Compound & Symmetry & Method & Permittivity at 633 nm (ε1) & Permittivity at 633 nm (ε2) \\
\hline
intermetallic HfNiRhPd & Pmmm & r2SCAN meta-GGA & 23 & 24 \\
potassium lead cerium selenide K₃Pb₂CeSe₆ & C2/m & r2SCAN+rVV10 & 4.8 & 4.7 \\